DFT results

| formula | space group | theory | result |
|---|---|---|---|
| ScNi6Sn6 | P6/mmm | r2SCAN meta-GGA | states at Fermi level with spin-orbit coupling 0.42 per eV per atom |
| La2NiPtN | P2_1/m | r2SCAN meta-GGA | states at Fermi level with spin-orbit coupling 0.55 per eV per atom; cohesive energy with spin-orbit coupling 5.47 eV/atom |
| BaPt2Si2 | Fddd | r2SCAN meta-GGA | states at Fermi level with spin-orbit coupling 0.49 per eV per atom |
| Ba2MgPtO6 | Fm-3m | r2SCAN meta-GGA | states at Fermi level with spin-orbit coupling 0.33 per eV per atom |